Formula, Space group, System, Method, Result
Sr₂Ta₂O₇, #63, "O 1s, reference: IrO2, in space group 136", DFT-r2SCAN, binding energy from the valence band top 528.02 eV; binding energy shift -1.98 eV; initial state part of the shift -3.53 eV; screening part of the shift 1.55 eV
W₇MoSe₁₆, #187, W 4f7/2, DFT-HSE06, binding energy from the valence band top 31.59 eV
Zn₈TeSe₇, #216, Se 3d5/2, DFT-HSE06, binding energy from the valence band top 52.74 eV
ZrS₂, #186, Zr 3d5/2, DFT-HSE06, binding energy from the valence band top 179.25 eV
Ga₄AsP₃, #215, Ga 2p3/2, DFT-HSE06, binding energy from the valence band top 1113.58 eV
Sr₄Nb₂O₉, #176, Nb 3d5/2, DFT-HSE06, binding energy from the valence band top 202.74 eV
Ba3Lu2O6, I4/mmm, "Ba 3d core level, reference: barium, in space group 229", DFT-r2SCAN, binding energy from the valence band top 778.49 eV; binding energy shift -2.01 eV; initial state part of the shift -3.77 eV; screening part of the shift 1.77 eV
Ga3AlSb4, P-43m, "Sb 3d core level, reference: antimony, in space group 166", DFT-r2SCAN, binding energy from the valence band top 527.67 eV; binding energy shift -0.53 eV; initial state part of the shift -0.93 eV; screening part of the shift 0.40 eV
Rb2ZrF6, P-3m1, "Zr 3d core level, reference: zirconium, in space group 194", DFT-r2SCAN, binding energy from the valence band top 179.18 eV; binding energy shift 0.38 eV; initial state part of the shift -3.18 eV; screening part of the shift 3.56 eV
LiBF₄·H₂O, #52, "Li 1s, reference: lithium, in space group 229", DFT-r2SCAN, binding energy from the valence band top 52.60 eV; binding energy shift -2.10 eV; initial state part of the shift -5.91 eV; screening part of the shift 3.81 eV
rutile GeO2, P42/mnm, "Ge 3d core level, reference: germanium, in space group 227", DFT-r2SCAN, binding energy from the valence band top 29.56 eV; binding energy shift 0.20 eV; initial state part of the shift -0.77 eV; screening part of the shift 0.96 eV
wolframite-type MgMoO₄, #13, Mg 2p3/2, DFT-HSE06, binding energy from the valence band top 46.83 eV
MgIn₂GeN₄, #121, N 1s, DFT-HSE06, binding energy from the valence band top 394.24 eV
tetragonal PbTiO₃, -, Ti 2p3/2, DFT-HSE06, binding energy from the valence band top 455.91 eV
Cu₂CdSiSe₂S₂, #5, Si 2p3/2, DFT-HSE06, binding energy from the valence band top 100.58 eV
BaZn(BO3)F, P-6, F 1s core level, DFT-HSE06, binding energy from the valence band top 680.78 eV
Lu2Si2O7, C2/m, Si 2p3/2 core level, DFT-HSE06, binding energy from the valence band top 98.41 eV
MgInMoO₄, #74, Mo 3d5/2, r²SCAN+U, binding energy from the valence band top 229.12 eV